Calculated properties

We ran PBE on Al$_{4}$Li$_{9}$ (C2/m) and found that its volume of the unit cell (26 atoms) is 431.6 Å³. When Ir$_{3}$BaB$_{2}$ (P6/mmm) is calculated with r²SCAN, the volume of the unit cell (Z = 1) is 85.62 Å³. When MnK$_{2}$PI (Ima2) is calculated with MACE-MPA-0 (machine-learned potential) (remark: not the ground state), the volume of the unit cell is 664.2 Å³ and the number of atoms in the cell is 20. When Nb$_{2}$SrBaO$_{6}$ (P4/mmm) is calculated with PBE, the volume of the unit cell is 136.9 Å³, the number of atoms in the cell is 10 and the volume per atom is 13.69 Å³. We ran r²SCAN on Ba(BrO3)2 (Fdd2) and found that its volume of the unit cell (72 atoms) is 1305 Å³. When ScBr$_{2}$ (Fm$\bar{3}$m) is calculated with PET-OMat-S (machine-learned potential), the volume of the unit cell (12 atoms) is 321.6 Å³. When PbBiOF3 (Pmm2) is calculated with r2SCAN+rVV10, the volume of the unit cell (6 atoms) is 95.64 Å³. We ran PBEsol on SrAgBi (P63mc) and found that its volume of the unit cell is 169.3 Å³ and its number of formula units Z is 2. We ran r2SCAN+U on RhCo$_{5}$O$_{8}$ (R$\bar{3}$m) and found that its volume of the unit cell (hexagonal axes, 42 atoms) is 413.3 Å³. We ran PBEsol on wurtzite gallium antimonide and found that its volume of the unit cell is 114.0 Å³, its number of atoms in the cell is 4 and its volume per atom is 28.51 Å³. When TbFrO$_{2}$ (P6$_{3}$/mmc) is calculated with r²SCAN, the volume of the unit cell is 155.4 Å³ and the number of atoms in the cell is 8. When LuCsS$_{2}$ (R$\bar{3}$m) is calculated with PET-OMAD-S (machine-learned potential), the volume of the unit cell (hexagonal axes) is 322.5 Å³ and the number of atoms in the cell is 12.